crystal & space group & method & result \\
\hline
lead cobalt rhenium oxide Pb2CoReO6 & #87 & PBE & unit cell volume 256.3 Å³; number of formula units Z 2; volume per atom 12.81 Å³ \\
K & Im-3m & PET-OMat-S (machine-learned potential) & unit cell volume (2 atoms) 145.7 Å³ \\
HfTi2CN & #44 & HSE06 & volume of the unit cell (10 atoms) 126.1 Å³ \\
Pt-Pd-Mg compound PtPdMg2 & #12 & PET-OMAD-S (machine-learned potential) & volume of the unit cell (Z = 2) 127.3 Å³ \\
InTeI & #59 & optB86b-vdW & volume of the unit cell (Z = 2) 235.9 Å³ \\
Ca-In compound CaIn & #221 & SCAN & cell volume 55.90 Å³; number of atoms in the cell 2 \\
Sn7S2Se2Te3 & #12 & PBEsol & volume of the unit cell (Z = 2) 769.7 Å³ \\
calcium tantalum oxide Ca4Ta2O9 & #176 & HSE06 & cell volume V (30 atoms) 418.0 Å³ \\
GeP & C2/m & PBE+D3(BJ) & cell volume V (24 atoms) 474.4 Å³; volume per atom 19.77 Å³ \\
La4Mg3Ga & R-3m & HSE06 & conventional cell volume (hexagonal axes) 722.3 Å³; number of formula units Z 3 \\
Ce4TiO4Se4 & #12 & r²SCAN & volume of the unit cell 548.6 Å³; number of formula units Z 2 \\
Be3Zn3TeSe5 & #8 & HSE06 & unit cell volume 503.3 Å³; number of atoms in the cell 24 \\
Ba-Cu-Zn-Ga compound BaCuZn2Ga & #44 & PBEsol & unit-cell volume (Z = 2) 203.8 Å³ \\
vanadium ruthenium gallium silicide V4Ru8Ga3Si & #47 & PET-OMat-S (machine-learned potential) & volume of the unit cell (Z = 1) 216.4 Å³ \\
AgP2 & P21/c & HSE06 & volume of the unit cell 228.4 Å³; number of atoms in the cell 12; volume per atom 19.03 Å³ \\
ZnSnP14 & Pnma & PET-MAD-S 1.6 (machine-learned potential) & unit-cell volume 1366 Å³; number of atoms in the cell 64 \\